Calculated properties

DFT (r2SCAN) predicts that Pb2GeZnTe4 (Cmmm, No. 65) has a conventional cell volume (Z = 2) of 493.9 Å³.
MACE-MPA-0 (machine-learned potential) predicts that TiRuWN3 (Pm, No. 6) has a conventional cell volume of 121.4 Å³ and a number of atoms in the cell of 12.
PBE0 gives Ba7SrCaSi12O15(CN2)6N8 (P1, No. 1) a conventional cell volume of 936.8 Å³ and a number of formula units Z of 1.
DFT (r2SCAN) predicts that CoRhAg2Te8 (C2/m, No. 12) has a conventional cell volume of 636.8 Å³, a number of formula units Z of 2 and a volume per atom of 26.53 Å³.
HISS+SOC predicts that Sc6BiAs2Se3 (C2/m, No. 12) has a conventional cell volume (Z = 2) of 509.3 Å³.
PET-OMat-S (machine-learned potential) predicts that Co2ZrSi6 (P-3m1, No. 164) has a conventional cell volume (9 atoms) of 133.1 Å³.
SevenNet-0 (machine-learned potential) predicts that TaCu3 (Pm-3m, No. 221) has a conventional cell volume of 52.36 Å³ and a number of formula units Z of 1.
r2SCAN+D3(BJ) gives BaSn2N2 (R-3m, No. 166) a conventional cell volume (hexagonal axes) of 292.2 Å³, a number of atoms in the cell of 15 and a volume per atom of 19.48 Å³.
hybrid DFT (HSE06) gives tavorite LiMg(SO4)F a conventional cell volume of 178.1 Å³, a number of atoms in the cell of 16 and a volume per atom of 11.13 Å³.
DFT-PBE predicts that Sc2YN3 (P-3m1, No. 164) has a conventional cell volume of 75.50 Å³, a number of formula units Z of 1 and a volume per atom of 12.58 Å³.
r2SCAN+U gives MnScTiO5 (Pnma) a conventional cell volume of 389.1 Å³ and a number of formula units Z of 4.
DFT (r2SCAN) gives RuOsTe2Se2 (C2) a conventional cell volume of 505.5 Å³ and a number of formula units Z of 4.
DFT-PBE gives Ba3CrO5 (I4/mcm, No. 140) a conventional cell volume of 635.0 Å³, a number of atoms in the cell of 36 and a volume per atom of 17.64 Å³.
PBEsol+D3(BJ) predicts that In2GaPSb2 (P3m1) has a conventional cell volume of 171.0 Å³, a number of atoms in the cell of 6 and a volume per atom of 28.49 Å³.
PET-OMat-S (machine-learned potential) gives Cd5S2Se2Te (R3m) a conventional cell volume (hexagonal axes) of 705.0 Å³ and a number of formula units Z of 3.
r2SCAN+SOC gives InAl2NP2 (I-4m2, No. 119) a conventional cell volume of 213.8 Å³ and a number of formula units Z of 2.
DFT (LDA) gives copper(II) chloride (P4/mmm, No. 123) a conventional cell volume (3 atoms) of 69.50 Å³ and a volume per atom of 23.17 Å³.
DFT (r2SCAN) predicts that Ga4Al3P3Sb4 (R3m, No. 160) has a conventional cell volume (hexagonal axes) of 1061 Å³ and a number of atoms in the cell of 42.
DFT (r2SCAN) predicts that Hf2NbPd (P4/mmm, No. 123) has a conventional cell volume (4 atoms) of 75.36 Å³.
DFT (r2SCAN) gives ZnVO3 (P-1, No. 2) a conventional cell volume (10 atoms) of 136.6 Å³.
DFT (r2SCAN) predicts that HfTiAs2 (R3m, No. 160) has a conventional cell volume (hexagonal axes) of 223.7 Å³, a number of formula units Z of 3 and a volume per atom of 18.64 Å³.
r2SCAN+rVV10 predicts that Al2GeSb2 (I41md, No. 109) has a conventional cell volume (Z = 4) of 559.6 Å³.
r2SCAN+rVV10 predicts that Sb3O3(BO3) (P21, No. 4) has a conventional cell volume (Z = 2) of 319.2 Å³.
r2SCAN+U predicts that Li2Co2(PO4)(P2O7) (P1, No. 1) has a conventional cell volume (18 atoms) of 221.2 Å³.